- Al2InGaSe6 [P-6m2]: MACE-MPA-0+D3(BJ) (machine-learned potential) cell volume 240.8 Å³, number of formula units Z 1
- tetragonal hafnium zirconium carbide (HfZrC2) [P4/mmm]: PET-OMat-S (machine-learned potential) unit cell volume 51.17 Å³, number of formula units Z 1, volume per atom 12.79 Å³
- orthorhombic yttrium platinum arsenide (Y3Pt4As4) [Immm]: r2SCAN unit cell volume (22 atoms) 433.8 Å³
- Sr3Sc2N4 [Pnna]: r2SCAN volume of the unit cell (36 atoms) 657.4 Å³
- Hg2SSe [P3m1]: PBEsol+D3(BJ) conventional cell volume 319.9 Å³, number of atoms in the cell 12, volume per atom 26.65 Å³
- GaAlBi2 [P63mc]: r2SCAN+D3(BJ) volume of the conventional unit cell (8 atoms) 238.8 Å³, volume per atom 29.85 Å³
- tetragonal Fe2B [I4/mcm]: MACE-MPA-0 (machine-learned potential) volume of the unit cell (12 atoms) 108.3 Å³
- NaCuO2 [Pnma]: r2SCAN+U cell volume (Z = 4) 179.5 Å³
- tetragonal zirconium platinum arsenide (Zr3Pt4As4) [I-42m]: HISS volume of the unit cell (Z = 2) 448.5 Å³
- hexagonal actinium titanium germanide (AcTiGe3) [P6_3/mmc]: r2SCAN unit-cell volume (Z = 2) 214.7 Å³
- monoclinic Sr2GeO4 [P2_1/m]: SevenNet-l3i5 (machine-learned potential) cell volume 228.7 Å³, number of formula units Z 2, volume per atom 16.34 Å³
- rhombohedral Mg4Ag2In intermetallic [R-3m]: r2SCAN unit cell volume (hexagonal axes, Z = 3) 438.7 Å³, volume per atom 20.89 Å³
- hcp Pd [P63/mmc]: EAM (force field) conventional cell volume (2 atoms) 29.39 Å³
- rock-salt CaS [Fm-3m]: HSE06 unit cell volume 184.8 Å³, number of formula units Z 4, volume per atom 23.10 Å³
- ZnGa2SeTe3 [P1]: HSEsol cell volume (Z = 1) 196.2 Å³, volume per atom 28.02 Å³
- cubic lithium niobium oxide (LiNbO3) [Pm-3m]: LAK cell volume V 61.87 Å³, number of atoms in the cell 5, volume per atom 12.37 Å³
- monoclinic zirconium tungsten oxide (ZrWO4) [Pc]: PET-OMat-S (machine-learned potential) cell volume (Z = 2) 141.9 Å³
- monoclinic copper telluride (Cu2Te3) [C2/m]: optB86b-vdW cell volume (Z = 4) 462.2 Å³
- orthorhombic In2Ga3As2Sb3 [Imm2]: r2SCAN conventional cell volume 574.4 Å³, number of formula units Z 2
- Al2BAs3 [I-4m2]: PBE unit-cell volume (Z = 2) 242.8 Å³
- hexagonal titanium niobium carbide (TiNbC2) [P-6m2]: HSE06 conventional cell volume 49.69 Å³, number of formula units Z 1
- MnFeRuSb [F-43m]: r2SCAN cell volume (16 atoms) 230.9 Å³
- monoclinic ordered Ga0.4Al0.6As [Cm]: r2SCAN+D3(BJ) unit cell volume (20 atoms) 450.5 Å³
- cubic lithium chloride (LiCl) [Fm-3m]: HSE06+D3 volume of the conventional unit cell (8 atoms) 124.7 Å³, volume per atom 15.59 Å³